Calculated properties

| formula | symmetry | system | method | result |
|---|---|---|---|---|
| NaYbSe2 | R-3m | - | r2SCAN meta-GGA | elastic stiffness constant C<sub>11</sub> 82.9 GPa; elastic stiffness constant C<sub>12</sub> 22.8 GPa; elastic stiffness constant C<sub>13</sub> 25.1 GPa; elastic stiffness constant C<sub>33</sub> 55.1 GPa; elastic stiffness constant C<sub>44</sub> 23.1 GPa; elastic stiffness constant C<sub>14</sub> 7.7 GPa |
| BaTi2O5 | Pnma | electrons | HSE06 with spin–orbit coupling | maximum power factor per unit relaxation time (PF/τ) at 600 K 16 ×10¹⁰ W/(m K² s); maximum power factor per unit relaxation time (PF/τ) at 900 K 23 ×10¹⁰ W/(m K² s) |